Task: estimate the rev-vdW-DF2 result for CrSI in Pmmn.
Answer: total spin moment 3.0 μB/formula unit

Task: estimate the r2SCAN result for ZrCu4Si2 in No. 166.
Answer: net magnetisation per formula unit 0.00 Bohr magnetons

Q: What does r²SCANh give for Ag4Ir3V(SO4)8 in No. 2 (remark: the magnetic order is undecided)?
A: The total magnetic moment is 2.00 μB/formula unit.

Task: estimate the r2SCAN result for Cu2MnGeS4 in No. 31 (remark: other calculations of this phase find no net moment).
Answer: total magnetic moment per formula unit 5.00 μB

Task: estimate the r²SCAN+rVV10 result for Tl2TeS3 in No. 62.
Answer: magnetic moment 0.00 μB per formula unit

Q: What does AM05 give for H4CoO2Cl2 in No. 71 (remark: other calculations of this phase find no net moment)?
A: The net magnetic moment is 3.00 μB per formula unit.

Task: estimate the PBEsol result for SrVSn2Si2 in Amm2 (remark: another spin order may be lower).
Answer: total magnetic moment 2.47 μB/formula unit

Task: estimate the r2SCAN result for Er3TlN in No. 221 (remark: 4f moments left out).
Answer: total spin moment 0.00 μB per formula unit

Task: estimate the PBEsol result for Mn4Al4Si3Ge in No. 107 (remark: another spin order may be lower).
Answer: total magnetic moment 6.38 μB/formula unit

Q: What does PBE give for TmNi2B2 in C2/c (remark: 4f moments left out)?
A: The net magnetic moment is 0.00 μB per formula unit.

Task: estimate the PBE+U result for AgCuNi2O4 in No. 194 (remark: another spin order may be lower).
Answer: net magnetic moment 2.0 μB per formula unit

Q: What does r2SCAN give for TbScO3 in R-3 (remark: 4f moments left out)?
A: The magnetic moment is 0.00 μB per formula unit.